DFT results

r2SCAN shifted to the HSE06 gap run on BaZn2Hf2O7 (I4/mmm) finished: n(0) = 2.01, optical dielectric constant = 4.05, n at 589 nm = 2.05, long-wavelength birefringence = 0.020, birefringence at a wavelength of 589 nm = 0.022, Abbe value = 40
r2SCAN run on Pd8AuIn2 (C2/m) finished: calculated SOC-corrected band gap = 0.00 eV
r2SCAN run on CaNi4SbP2 (P4/mmm) finished: principal component of the electric field gradient at the phosphorus site = 6.66 ×10²¹ V/m², EFG asymmetry parameter η at the P site = 0.00
r2SCAN run on amorphous Ta52Mo38Ni10 (remark: a learned potential made the glass; some cells are partly ordered; not converged) finished: thermoelectric power (TEP) at 300 K = 2.6 μV/K
r2SCAN run on SmNi2As2 (I4/mmm) finished: mean Bader charge on samarium atoms = 1.59 e, mean Bader charge on nickel atoms = -0.10 e, mean Bader charge on arsenic atoms = -0.70 e
r2SCAN run on Ca(HSeO3)2·H2O (P-1), at 300 K finished: upper cut-off frequency enclosing 50% of the integrated spectral thermal conductivity κ(ω) for 100 nm grains = 47 1/cm, upper cut-off frequency enclosing 90% of the integrated spectral thermal conductivity κ(ω) for 100 nm grains = 119 1/cm
vdW-DF-cx run on Ga2BPAs2 (Imm2), (001) in-plane biaxial strain of +1% finished: mh* (harmonic average over directions) = 0.168 m_e
GAM run on Zn2Y2Cu2As3P (Cm), (001) in-plane biaxial strain of +2% finished: lowest zone-centre optic mode frequency (negative when imaginary) = 28.22 1/cm
r2SCAN+rVV10 run on amorphous N52Si48 at 2.539 g/cm³ (remark: a learned potential made the glass) finished: Cahill-Pohl minimum thermal conductivity at 300 K = 1.4 W/mK, high-temperature minimum thermal conductivity (Cahill model) = 2.0 W/mK, longitudinal sound speed cL = 9.05 km s⁻¹, transverse speed of sound = 5.45 km s⁻¹
r2SCAN+rVV10 run on TlCmTe2 (R-3m) finished: n(Tl 6s) per atom summed over filled states = 1.9, occupied Tl 6s band center relative to the valence band maximum = -5.17 eV, n(Tl 6p) per atom summed over filled states = 1.0, Cm 6d PDOS per atom integrated over occupied states = 1.9, Cm 5f PDOS per atom integrated over occupied states = 7.1, mean energy of filled Cm 5f states referenced to the top of the valence band = -3.89 eV
r2SCAN+U run on Ca2FeTaO6 (P21/c) finished: E_above_hull = 0.0 meV per atom, D_calc = 5.86 g/cm3, DFT+SOC formation energy = -3.020 eV/atom
r2SCAN run on CdSiSb2 (I-42d) finished: rms deviation of silicon atoms from their equilibrium positions along one axis at 0 K = 5.1 pm, rms deviation of silicon atoms from their equilibrium positions along one axis at 300 K = 10.6 pm, rms deviation of cadmium atoms from their equilibrium positions along one axis at 0 K = 4.7 pm, rms deviation of cadmium atoms from their equilibrium positions along one axis at 300 K = 14.0 pm, rms deviation of antimony atoms from their equilibrium positions along one axis at 0 K = 4.0 pm, rms deviation of antimony atoms from their equilibrium positions along one axis at 300 K = 11.2 pm
HSEsol run on CdHgSn2Se2 (Pm) finished: volume per atom = 26.1 A^3/atom
PBEsol run on Cs5CuSb2 (R-3m) finished: C13 = 4.46 GPa, C33 = 36.28 GPa, C44 = 3.03 GPa, ν_VRH = 0.343, speed of sound (longitudinal, polycrystalline) = 2.109 km s⁻¹, vt (polycrystal) = 1.030 km s⁻¹
r2SCAN run on Y2FeIn3 (P63/mmc) finished: principal component of the electric field gradient at the yttrium site = 3.09 ×10²¹ V/m², EFG asymmetry parameter η at the Y site = 0.14, principal component of the electric field gradient at the iron site = -4.58 ×10²¹ V/m², EFG asymmetry parameter η at the Fe site = 0.07, principal component of the electric field gradient at the indium site = -12.4 ×10²¹ V/m², EFG asymmetry parameter η at the In site = 0.53
r2SCAN+U run on Sr2MnTiO6 (P4/mmm), T/K = 600 finished: lattice contribution to the thermal conductivity along a within one grain of size 100 nm = 3.5 W/mK, κL along b in a single 100 nm grain = 3.5 W/mK, lattice contribution to the thermal conductivity along c within one grain of size 100 nm = 4.3 W/mK
r2SCAN run on K3AuO3 (P21/c) finished: E_form = -1.16 eV/atom
HSE06 run on Ce2NCl3 (Ibam) finished: largest magnitude of the magnetisation integrated over one Ce-centred atomic sphere = 0.94 μB
r2SCAN run on Pd3Hg (I4/mmm) finished: calculated SOC-corrected band gap = 0.00 eV
PBEsol run on MgLa2SiO6 (I4/m) finished: mh* (harmonic average over directions) = 1.440 m_e
r2SCAN+U run on KMnNpCl6 (P-31c) finished: Mn–Cl nearest-neighbor distance = 2.56 angstrom, Np–Cl nearest-neighbor distance = 2.77 angstrom, K–Cl nearest-neighbor distance = 3.15 angstrom
LDA run on SrBaAgBi (F-43m) finished: B0 = 38 GPa
r2SCAN+rVV10 run on NiWO4 (010) surface (P2/c), 11.2 Å thick film (remark: not the ground state) finished: conduction band minimum below the vacuum level = 6.23 eV
r2SCAN run on La2RhPd (P21/m) (remark: metallic, and in good metals electrons carry most of the heat) finished: Pugh ratio (K/G) = 3.95, vl = 3.46 km s⁻¹, shear wave velocity = 1.51 km s⁻¹, mean sound speed = 1.70 km s⁻¹, Debye temperature = 174 K, minimum lattice thermal conductivity = 0.43 W/mK